Computed values

* O1 Pt1 Zr3 in Cmcm: DFT-r2SCAN maximum ρλ over the transport axes 22.2 ×10⁻¹⁶ Ω m²
* AgAu2Sn2 in Immm: DFT-r2SCAN V$_{zz}$ at the Ag nucleus 6.88 ×10²¹ V/m², V$_{zz}$ at the Sn nucleus 3.76 ×10²¹ V/m², EFG asymmetry parameter η at the Sn site 0.45
* TiNbAlC in P-3m1: DFT-r2SCAN λ at the reflectance dip 530 nm, R at the reflectance dip 42 %
* F2 Mg1(001) in Pbcn, outermost layer F, subsurface Mg: DFT-r2SCAN offset of occupied surface levels above the VB edge 0.91 eV, energy of the lowest unoccupied surface state below the CBM 0.31 eV, direction-averaged surface stress (tensile positive) 0.7 N/m